Calculated properties

yttrium vanadate (I41/amd)
functional: r2SCAN+rVV10
highest AO figure of merit for longitudinal acoustic waves: 2.29 10⁻¹⁵ s³/kg
highest value of the Brillouin figure n⁷p²/(ρv): 180 10⁻⁹ m² s/kg
pressure coefficient of the mean refractive index: 2.72 10⁻³ per GPa
max. stress optical coefficient (SOC): 15.67 per TPa

Fm-3m lithium selenide (110)/I4mm PZT 50/50 (110) [perovskite (100)]
functional: r2SCAN+rVV10
ideal work of separation: 0.986 J m⁻²
closest atomic contact across the interface: 1.99 Å
interfacial dipole energy: 1.10 eV

Na2SrBi3ReO13 (P-3), (0001) surface, atoms: as cut
functional: HSE06, as a correction to r2SCAN+rVV10
surface HSE06-calculated ionization energy (IE): 9.85 eV
surface electron affinity χ calculated with HSE06: 7.16 eV

In2ZnMg6 (P42/mnm)
functional: DFT-r2SCAN
unscreened Drude plasma energy: 6.71 eV
lowest-energy plasmon: 11.40 eV
−Re(ε)/Im(ε) at a wavelength of 633 nm: 2.0
total solar absorptance of an opaque surface: 14 %
VLT (10 nm film): 17 %
hyperbolic bandwidth: 0.00 eV

potassium hexafluoroarsenate(V) (R-3)
functional: DFT-r2SCAN
C11: 39.7 GPa
C12: 13.4 GPa
C13: 9.5 GPa
C33: 44.5 GPa
C44: 8.7 GPa
C14: 3.1 GPa

SnSc2MgO6, slab model of the (10-10) surface, approximately 9 Å thick, indexed in the ordered unit cell, with Ga on the outermost Sc sites
functional: DFT-PBEsol
conduction band minimum below the vacuum level: 5.01 eV

Ag2SiS3 (Cc)
functional: PBEsol, with HSE06's band energies
acoustic-phonon resistivity share ρ_ac/ρ for electrons (nearest 5%): 5 %
momentum relaxation time τ_m of electrons: 37 fs
electron mobility along the highest-mobility axis (full matrix elements): 310 cm² V⁻¹ s⁻¹
magnitude of the Seebeck coefficient at an electron concentration of 10¹⁸ cm⁻³ in that model: 290 μV K⁻¹
m*_DOS (electrons, HSE06 bands): 0.24 m_0
product of the electron mobility and the 3/2 power of the relative DOS effective mass: 31 cm² V⁻¹ s⁻¹

Cr2BiAgO8 (I-4), nitrogen on the oxygen site (N_O), 8g site at (0.13, 0.74, 0.83)
functional: r2SCAN with HSE06 band edges
remark: By its imaginary polar vibration the perfect crystal would distort at 0 K, and these numbers are for the undistorted form
(+2/+3) defect level above the top of the valence band: 0.94 eV
(+2/+3) defect level below the bottom of the conduction band: 1.60 eV

TlMgNa2 (P63/mmc)
functional: DFT-r2SCAN
largest site-resolved magnetic moment: 0.07 μ_B
μ_0M: 0.04 T
magnitude of the spin polarization at the Fermi level: 19 %

half-Heusler RuZrTe, (110)-oriented surface
functional: r2SCAN+rVV10
surface ionization potential: 3.90 eV

Ag2InGaSe4 (I-4), (101) surface, ending in Ag over Se, from the bulk band edges
functional: r2SCAN+rVV10
surface ionization potential: 5.54 eV

CuNbSi (Pnma)
functional: DFT-r2SCAN
magnetic moment per atom: 0.00 μ_B/atom